{"compound": "rhombohedral CuCoS2", "space_group": "R-3m", "method": "PET-OMat-S (machine-learned potential)", "unit cell volume (hexagonal axes) [Å³]": 166.1, "number of formula units Z": 3}
{"compound": "CaAlGeH", "space_group": "P3m1", "method": "r2SCAN+D3(BJ)", "unit cell volume [Å³]": 69.85, "number of atoms in the cell": 4, "volume per atom [Å³]": 17.46}
{"compound": "rhombohedral In3AlAs4", "space_group": "R-3m", "method": "DFT-PBEsol", "unit cell volume (hexagonal axes) [Å³]": 516.1, "number of formula units Z": 3}
{"compound": "MgMoN2", "space_group": "P63/mmc", "method": "DFT (r2SCAN)", "unit cell volume (8 atoms) [Å³]": 77.12, "volume per atom [Å³]": 9.640}
{"compound": "orthorhombic HfTi2N2", "space_group": "Immm", "method": "MS-B86bl", "unit cell volume (Z = 2) [Å³]": 123.5}
{"compound": "Nb3VO8", "space_group": "Pm", "method": "DFT (r2SCAN)", "unit cell volume [Å³]": 149.6, "number of formula units Z": 1, "volume per atom [Å³]": 12.46}
{"compound": "cubic Mg2PtSn", "space_group": "F-43m", "method": "DFT-PBE", "unit cell volume [Å³]": 302.1, "number of formula units Z": 4}
{"compound": "monoclinic SiSeS", "space_group": "P2/m", "method": "MACE-MPA-0 (machine-learned potential)", "unit cell volume [Å³]": 119.6, "number of atoms in the cell": 6}
{"compound": "orthorhombic Ti3Rh2NiGaAl2", "space_group": "Amm2", "method": "DFT-PBEsol", "unit cell volume [Å³]": 258.1, "number of formula units Z": 2}
{"compound": "TaNiGe", "space_group": "Imm2", "method": "SevenNet-0 (machine-learned potential)", "unit cell volume (Z = 4) [Å³]": 173.7, "volume per atom [Å³]": 14.48}
{"compound": "cubic CuRh2Al", "space_group": "Fm-3m", "method": "hybrid DFT (HSE06)", "unit cell volume (Z = 4) [Å³]": 207.0, "volume per atom [Å³]": 12.94}
{"compound": "Sc6Se5", "space_group": "C2/m", "method": "DFT (r2SCAN)", "unit cell volume [Å³]": 467.9, "number of formula units Z": 2}
{"compound": "RbPbBr3", "space_group": "Pnma", "method": "MACE-MPA-0 (machine-learned potential)", "unit cell volume [Å³]": 772.0, "number of atoms in the cell": 20}
{"compound": "tetragonal Mg2HgSeTe2", "space_group": "I-4m2", "method": "PBEsol+D3(BJ)", "unit cell volume (Z = 2) [Å³]": 359.7}
{"compound": "cubic titanium disulphide", "space_group": "Fd-3m", "method": "r2SCANh", "unit cell volume (48 atoms) [Å³]": 943.4}
{"compound": "trigonal In4PAs3", "space_group": "P3m1", "method": "DFT-PBEsol", "unit cell volume [Å³]": 219.8, "number of formula units Z": 1}
{"compound": "rhombohedral Y3AlO6", "space_group": "R-3", "method": "r2SCANh", "unit cell volume (hexagonal axes) [Å³]": 778.2, "number of formula units Z": 6}
{"compound": "AgCrTiS4", "space_group": "P2/m", "method": "DFT-PBEsol", "unit cell volume [Å³]": 125.9, "number of formula units Z": 1}
{"compound": "NbSeBr2", "space_group": "C2", "method": "rev-vdW-DF2", "unit cell volume [Å³]": 434.8, "number of atoms in the cell": 16, "volume per atom [Å³]": 27.18}
{"compound": "tetragonal Ba4CuAuAs2", "space_group": "P4/mmm", "method": "DFT (r2SCAN)", "unit cell volume (Z = 1) [Å³]": 251.1}
{"compound": "hexagonal BaSrAg8Zn2", "space_group": "P-6m2", "method": "DFT (r2SCAN)", "unit cell volume [Å³]": 259.4, "number of formula units Z": 1}
{"compound": "monoclinic Fe2RuCo3Ni6", "space_group": "Cm", "method": "DFT-PBEsol", "unit cell volume (Z = 2) [Å³]": 256.9, "volume per atom [Å³]": 10.70}
{"compound": "cubic VIr3", "space_group": "Pm-3m", "method": "DFT-PBEsol", "unit cell volume (4 atoms) [Å³]": 54.72}
{"compound": "monoclinic ordered Sn0.75Ge0.25", "space_group": "C2/m", "method": "DFT (LDA)", "unit cell volume [Å³]": 481.0, "number of atoms in the cell": 16}
{"compound": "cubic yttrium oxide fluoride", "space_group": "F-43m", "method": "DFT (r2SCAN)", "unit cell volume (Z = 4) [Å³]": 155.9}
{"compound": "hexagonal YbAuIn", "space_group": "P-62m", "method": "DFT (r2SCAN)", "unit cell volume [Å³]": 207.1, "number of atoms in the cell": 9, "volume per atom [Å³]": 23.01}
{"compound": "rhombohedral Hf2Nb5", "space_group": "R-3m", "method": "hybrid DFT (HSE06)", "unit cell volume (hexagonal axes, Z = 3) [Å³]": 400.5}
{"compound": "tetragonal SnSiSe4", "space_group": "I-4", "method": "DFT-PBEsol", "unit cell volume [Å³]": 337.3, "number of formula units Z": 2, "volume per atom [Å³]": 28.11}
{"compound": "La2Pd3", "space_group": "Immm", "method": "hybrid DFT (HSE06)", "unit cell volume [Å³]": 226.4, "number of formula units Z": 2}
{"compound": "ZrSi7C8", "space_group": "P3m1", "method": "DFT-PBEsol", "unit cell volume [Å³]": 176.5, "number of formula units Z": 1}
{"compound": "monoclinic Cr6C", "space_group": "C2/m", "method": "DFT (r2SCAN)", "unit cell volume [Å³]": 975.2, "number of atoms in the cell": 84}
{"compound": "Rb2Ba4Ti2O9", "space_group": "I4/m", "method": "DFT (r2SCAN)", "unit cell volume [Å³]": 650.4, "number of formula units Z": 2}